| formula | space group | functional | result |
|---|---|---|---|
| CaAg$_7$Ga$_5$ | Imm2, orthorhombic | DFT-r2SCAN | average atomic basin volume of calcium from Bader analysis 14.3 Å3; average atomic basin volume of silver from Bader analysis 19.4 Å3; average atomic basin volume of gallium from Bader analysis 16.2 Å3 |
| BiBO$_3$ | Pna2$_1$, orthorhombic | DFT-r2SCAN | average atomic basin volume of bismuth from Bader analysis 17.9 Å3; average atomic basin volume of boron from Bader analysis 1.6 Å3; average atomic basin volume of oxygen from Bader analysis 14.7 Å3 |